Simulation summary

DFT-PBE predicts that Tm4Ni2InGe4 (C2/m) (remark: 4f moments left out) has a net moment per formula unit of 0.00 μB.

DFT-HSE06 gives Ra2BiPaO6 (R-3, #148) a magnetic moment per formula unit of 0.00 μB.

DFT-PBE gives Ag5PS4Cl2 (Amm2, #38) a total magnetic moment of 0.00 μB per formula unit.

r²SCAN+rVV10 predicts that Pd2S3 (Pmmn) has a net moment per formula unit of 0.00 μB.

r²SCAN+rVV10 gives AgCuGa2Te2Se2 (C2, #5) a magnetic moment of 0.00 μB per formula unit.

DFT-r2SCAN gives Na2Mo2O7 (sodium dimolybdate) (Cmce, #64) a magnetic moment of 0.00 μB/formula unit.

DFT-PBEsol predicts that Ca2PdH4 (I4/mmm, #139) has a net moment per formula unit of 0.00 μB.

r²SCAN+rVV10 predicts that MgCdS2 (I-42d, #122) has a total magnetic moment per formula unit of 0.00 μB.

DFT-PBEsol gives CoNi4Cu (Cm, #8) (remark: another spin order may be lower) a magnetic moment per formula unit of 4.15 μB.

r²SCAN+U predicts that CuTiF6 (P-1) has a magnetic moment of 0.00 μB/formula unit.

DFT-r2SCAN gives SrHgCd (P63/mmc, #194) a net magnetic moment of 0.00 μB/formula unit.

DFT-r2SCAN predicts that SrCaRe2O6 (Pmn21, #31) has a total magnetic moment per formula unit of 0.00 μB.

r²SCAN+rVV10 predicts that BaGe3P2S4 (P1) has a magnetic moment per formula unit of 0.00 μB.

r²SCAN+D4 gives MoTeO6 (R-3, #148) a total spin moment per formula unit of 0.00 μB.

HSEsol predicts that BaSb2Te4 (Pnma) has a total magnetic moment of 0.00 μB per formula unit.

DFT-r2SCAN gives Pr2SiN3 (Cmce) (remark: 4f moments left out) a magnetic moment of 0.00 μB/formula unit.

DFT-HSE06 gives SrCaMnBiO6 (Cm, #8) (remark: another spin order may be lower) a net moment per formula unit of 3.61 μB.

PBE+U predicts that BiFeVO5 (P-1) (remark: other calculations of this phase find no net moment) has a net magnetic moment of 4.0 μB per formula unit.

DFT-r2SCAN predicts that Fe7NiAuB8 (Pmmn) (remark: the magnetic order is undecided) has a total spin moment of 9.05 μB/formula unit.

DFT-r2SCAN predicts that Hf2Zr3Si3 (P63/mcm, #193) has a total spin moment of 0.00 μB/formula unit.

DFT-PBEsol predicts that Be3Mn (Pm-3m, #221) has a total spin moment of 0.90 μB per formula unit.

r²SCAN+rVV10 predicts that Na5Li(C2O4)3 (P-1, #2) has a magnetic moment of 0.00 μB/formula unit.

PBEsol0 gives TiVO4 (P21/m) a total magnetic moment of 1.00 μB per formula unit.

DFT-r2SCAN predicts that VMo12Si23 (P1, #1) (remark: the magnetic order is undecided) has a magnetic moment of 1.14 μB/formula unit.